Compound & Theory & Remark & Vibrational entropy at 300 K [k_B per atom] & Zero-point energy [meV/atom] \\
\hline
amorphous ZnO–GeO2–WO3–Ga2O3 (44 mol% ZnO, 30.4 mol% GeO2, 20.9 mol% WO3, 4.7 mol% Ga2O3) & r2SCAN+rVV10 & a learned potential made the glass & 2.55 & 70.9 \\
amorphous C85H15 (density 2.180 g/cm³) & r2SCAN+rVV10 & a learned potential made the glass & 0.619 & 188 \\
amorphous Ge13Se56S31 & r2SCAN+rVV10 & a learned potential made the glass & 4.67 & 32.1 \\
amorphous La2O3-Al2O3 (molar ratio 89:11) & r2SCAN+rVV10 & a learned potential made the glass & 3.13 & 51.3 \\
amorphous Se68Ge17Te15 & r2SCAN+rVV10 & a learned potential made the glass & 5.20 & 25.4 \\
amorphous Si0.55La0.26Zr0.19O1.03N0.56 & r2SCAN+rVV10 & a learned potential made the glass & 2.06 & 86.0 \\
amorphous Al2O3-Y2O3 (molar ratio 53:47) & r2SCAN+rVV10 & a learned potential made the glass & 2.08 & 76.1 \\
amorphous Co36Fe36B19.2Si4.8Nb4 & DFT-r2SCAN & a learned potential made the glass & 3.02 & 48.7 \\
amorphous SiO2–Al2O3 (68.4 mol% SiO2, 31.6 mol% Al2O3) & r2SCAN+rVV10 & a learned potential made the glass & 1.67 & 98.4 \\
amorphous C73H27 at 2.692 g/cm³ & r2SCAN+rVV10 & a learned potential made the glass; the glass is under strong stress & 0.398 & 218 \\
amorphous Se62Si38 & r2SCAN+rVV10 & a learned potential made the glass & 4.02 & 41.3 \\
amorphous C60H40 at 2.467 g/cm³ & r2SCAN+rVV10 & a learned potential made the glass; the glass is under strong stress & 0.397 & 240 \\
amorphous HfO2–Ta2O5–SiO2 (43.1 mol% HfO2, 19.8 mol% Ta2O5, 37.1 mol% SiO2) & r2SCAN+rVV10 & a learned potential made the glass & 2.25 & 79.9 \\
amorphous C94Si6 at 2.103 g/cm³ & r2SCAN+rVV10 & a learned potential made the glass & 0.826 & 152 \\
amorphous Si50B39Ge11 oxide & r2SCAN+rVV10 & a learned potential made the glass; the cells have voids & 1.73 & 111 \\
amorphous Ca68Zr20B7P5 & DFT-r2SCAN & a learned potential made the glass; the alloy has partly unmixed & 4.67 & 28.6 \\
amorphous Al0.38Si0.28Sr0.2Hf0.14O1.13N0.32 & r2SCAN+rVV10 & a learned potential made the glass & 2.03 & 85.3 \\
amorphous Te33Se25Ge22Sb20 & r2SCAN+rVV10 & a learned potential made the glass & 5.53 & 21.0 \\
amorphous C7H34Si59 (density 2.000 g/cm³) & r2SCAN+rVV10 & a learned potential made the glass; the alloy has partly unmixed & 1.90 & 131 \\
amorphous Si57Al23B12Ba8 oxynitride with 48% N & r2SCAN+rVV10 & a learned potential made the glass & 1.59 & 103 \\
amorphous SiO2–B2O3 (79.5 mol% SiO2, 20.5 mol% B2O3) & r2SCAN+rVV10 & a learned potential made the glass & 1.68 & 113 \\
W71Al29 glass & DFT-r2SCAN & a learned potential made the glass; some cells are partly ordered & 3.99 & 34.2 \\
amorphous Hf67Si28Al5 oxynitride with 50% N & r2SCAN+rVV10 & a learned potential made the glass & 2.16 & 80.0 \\
amorphous HfO2–ZrO2–BaO (59 mol% HfO2, 35 mol% ZrO2, 6 mol% BaO) & r2SCAN+rVV10 & a learned potential made the glass & 2.44 & 66.6 \\